Computed values

HfMo2S8W (space group P-6m2, No. 187) | rVV10 | density of states N(E) averaged over approximately EF ± 0.4 eV 0.121 states/eV per atom | polycrystalline shear modulus in the Voigt-Reuss-Hill approximation 28.13 GPa | Hill-averaged Young's modulus 71.97 GPa | elastic stiffness c11 181.3 GPa | elastic stiffness c12 62.88 GPa | elastic stiffness c13 11.45 GPa
Rh5Ru (space group P2/m, No. 10) | HSE06 | density of states N(E) averaged over approximately EF ± 0.4 eV 0.837 states/eV per atom
Nb3Se8Zr (space group R-3m, No. 166) | HSE06 | density of states N(E) averaged over approximately EF ± 0.4 eV 0.360 states/eV per atom
NbMo2Pt (space group P42/mmc), Re substituting for Mo, 1 in 16 | r2SCAN | density of states N(E) averaged over approximately EF ± 0.4 eV 1.038 states/eV per atom
Nb2PdS4 (space group P-1, No. 2) | WC | density of states N(E) averaged over approximately EF ± 0.4 eV 0.530 states/eV per atom
GaIn8Si (space group P1, No. 1) | HISS | density of states N(E) averaged over approximately EF ± 0.4 eV 0.378 states/eV per atom
AlNZr2 (space group R-3m, No. 166) | r2SCAN+SOC | density of states N(E) averaged over approximately EF ± 0.4 eV 0.375 states/eV per atom
NbSe4W (space group Pm, No. 6) | rVV10 | density of states N(E) averaged over approximately EF ± 0.4 eV 0.506 states/eV per atom
Cr4CuInSe8 (space group I-4m2, No. 119), As-for-Se substitution (next to 3 Cr and 1 Cu), 1 of 16 replaced | r2SCAN | density of states N(E) averaged over approximately EF ± 0.4 eV 0.131 states/eV per atom | spin polarisation near the Fermi level 76.46 % | total spin moment per cell 22.97 μB | maximum local spin moment 3.124 μB
Ti6C3N2 (space group C2/m) | MS0 | density of states N(E) averaged over approximately EF ± 0.4 eV 0.339 states/eV per atom